Simulation summary

- VSn3S2Se6 (P3m1): rev-vdW-DF2 unit cell volume (Z = 1) 287.2 Å³
- AlB6N7 (Fmm2): PBE+D3(BJ) cell volume 527.6 Å³, number of formula units Z 4
- double perovskite LiBa2ReO6: r2SCAN unit cell volume 536.0 Å³, number of formula units Z 4
- ThSb2 (P4/nmm): PET-OMat-S (machine-learned potential) volume of the unit cell (Z = 2) 179.2 Å³